[DFT-r2SCAN] Sr₃Ga₃Ge₂NbO₁₄ in P321: ratio of bulk modulus to shear modulus = 2.16, longitudinal elastic wave velocity (v_l) = 5.73 km s⁻¹, transverse sound velocity = 3.07 km s⁻¹, average acoustic velocity = 3.42 km s⁻¹, Debye temperature θ_D = 427 K, glass limit of κ_lat = 1.2 W/(m K)
[r²SCAN+rVV10] cubic CaO(100) grown on rhombohedral SrZrN₂(101̄4): ideal work of separation (W_sep) = 1.83 J m-2, closest atomic contact across the interface = 2.40 Å, interfacial dipole energy = -0.479 eV
[r²SCAN+U] NiSiO₃ (nickel metasilicate) in C2/c: Ni-projected ⟨ω_ph⟩ = 218 cm⁻¹, Si-projected ⟨ω_ph⟩ = 591 cm⁻¹, O-projected ⟨ω_ph⟩ = 519 cm⁻¹
[DFT-r2SCAN] δ-Ni₅Ga₃(110) surface, outermost layer NiGa, subsurface Ni: WF = 4.6 eV
[DFT-r2SCAN] barium rhenium oxide (Ba₁₆Re₆O₃₇) in C2/m: ΔE_f = -2.6 eV atom⁻¹
[r²SCAN+rVV10] Sr₂GaAsSe₅ in Cmc2₁: cell volume per atom = 26 Å3/atom
[MACE-MPA-0 (machine-learned potential)] scandium zirconium phosphide (ScZrP) in P4/nmm: lowest zone-center optical phonon frequency (negative if imaginary) = 127.6 cm⁻¹
[r²SCAN with HSE06 band edges] MgGeN₂ (magnesium germanium nitride) in I4̄2d, Al-for-Mg substitution (Al_Mg), in equilibrium with the host's decomposition products: formation energy for E_F in the middle of the band gap = 0.44 eV
[DFT-HSE06] Ca2NiF6 in P42/mnm: calculated E_g = 6.5 eV
[DFT-PBEsol] NpAsTe in P4/nmm: cell volume per atom = 24 Å3/atom
[DFT-r2SCAN] tantalum ruthenium gallium boride (Ta₂Ru₅GaB₂) in P4/mbm: real relative permittivity (n² − k²) at 633 nm = 18, imaginary dielectric function ε_2(633 nm) = 23
[r²SCAN with HSE06 band edges] indium molybdenum oxide (In₆MoO₁₂) in R3̄, Mn-for-In substitution (Mn_In) (remark: further charges may be stable): (1+/0) defect level above the top of the valence band = 2.15 eV, (1+/0) defect level below the bottom of the conduction band = 1.52 eV
[r²SCAN + spin-orbit coupling] KSbS₂ in C2/c: spin splitting of the valence band = 0.00 meV, coefficient α of the SOC-induced valence-band spin splitting = 0.00 eV Å, magnitude of the conduction-band spin splitting = 0.00 meV, conduction-band spin-splitting coefficient α = 0.00 eV Å
[DFT-PBEsol] Ti-Fe-Pt compound Ti₃Fe₂Pt in P4/mmm: DOS near E_F (about ±0.2 eV) = 0.654 states/eV per atom, G_H = 81.69 GPa, Young's modulus (Voigt–Reuss–Hill average) = 216.9 GPa, stiffness matrix element C11 = 387.5 GPa, stiffness matrix element C12 = 89.59 GPa, stiffness matrix element C13 = 147.4 GPa
[DFT-r2SCAN] Zr6IrP2 in P-62m: interband contribution to ε_2 at 3 eV = 13, interband contribution to ε_2 at 5 eV = 11
[r²SCAN+rVV10] C14H14CoN2O8 in P-1: exfoliation energy (E_exf) = 27.4 meV/Å^2, E_exfoliation = 47 meV atom⁻¹, ionization potential of the 2D sheet = 4.07 eV, monolayer electron affinity χ = 3.06 eV